Computed values

CaBiCuSe3 (No. 11) by r2SCAN+rVV10 and r2SCAN => conduction-band Fröhlich electron–phonon coupling constant 1.16, electron-polaron binding energy Eb 27 meV, electron polaron effective mass 0.42 m₀, hole Fröhlich coupling constant 3.04, binding energy of the hole polaron 74 meV
Na3SbS3 (P213) by r²SCAN => conduction-band Fröhlich electron–phonon coupling constant 3.52, electron-polaron binding energy Eb 106 meV, electron polaron effective mass 3.9 m₀, mean longitudinal optical phonon energy 29 meV
InGa7N8 (No. 8) by r²SCAN => conduction-band Fröhlich electron–phonon coupling constant 0.404, electron-polaron binding energy Eb 36 meV, electron polaron effective mass 0.18 m₀, hole Fröhlich coupling constant 1.18, binding energy of the hole polaron 105 meV, hole-polaron mass m_pol 2.0 m₀
Sr2PbO4 (No. 55) by r²SCAN => conduction-band Fröhlich electron–phonon coupling constant 1.64, electron-polaron binding energy Eb 91 meV, electron polaron effective mass 0.54 m₀, hole Fröhlich coupling constant 4.97, binding energy of the hole polaron 292 meV, mean longitudinal optical phonon energy 54 meV
Ba3SrMg2Te2O12 (No. 160) by r²SCAN => conduction-band Fröhlich electron–phonon coupling constant 2.04, electron-polaron binding energy Eb 120 meV, electron polaron effective mass 0.56 m₀, hole Fröhlich coupling constant 4.66, binding energy of the hole polaron 286 meV
Sr2AgGaF8 (No. 12) by r²SCAN => conduction-band Fröhlich electron–phonon coupling constant 5.19, electron-polaron binding energy Eb 203 meV, electron polaron effective mass 2.9 m₀, hole Fröhlich coupling constant 14.7, mean longitudinal optical phonon energy 36 meV
CdV2O6 (C2/m) by r²SCAN => conduction-band Fröhlich electron–phonon coupling constant 5.04, electron-polaron binding energy Eb 345 meV, mean longitudinal optical phonon energy 65 meV
BaAl4O7 (No. 31) by r²SCAN => conduction-band Fröhlich electron–phonon coupling constant 3.43, electron-polaron binding energy Eb 150 meV, electron polaron effective mass 0.88 m₀, hole Fröhlich coupling constant 16.1, mean longitudinal optical phonon energy 42 meV
Hf7ZrO16 (No. 2) by r²SCAN => conduction-band Fröhlich electron–phonon coupling constant 2.93, electron-polaron binding energy Eb 244 meV, electron polaron effective mass 3.6 m₀, hole Fröhlich coupling constant 3.65, binding energy of the hole polaron 309 meV
ZrSn2O6 (No. 162) by r²SCAN => conduction-band Fröhlich electron–phonon coupling constant 1.50, electron-polaron binding energy Eb 118 meV, electron polaron effective mass 0.54 m₀, mean longitudinal optical phonon energy 77 meV
Cd2SnGeP4 (No. 82) by r²SCAN => conduction-band Fröhlich electron–phonon coupling constant 0.104, electron-polaron binding energy Eb 3.9 meV, electron polaron effective mass 0.090 m₀, hole Fröhlich coupling constant 0.198, binding energy of the hole polaron 7.5 meV, mean longitudinal optical phonon energy 38 meV
Ba2MgP2 (Cmc21) by r2SCAN+rVV10 and r2SCAN => conduction-band Fröhlich electron–phonon coupling constant 1.01, electron-polaron binding energy Eb 33 meV, electron polaron effective mass 0.57 m₀, hole Fröhlich coupling constant 1.20, binding energy of the hole polaron 39 meV, hole-polaron mass m_pol 0.81 m₀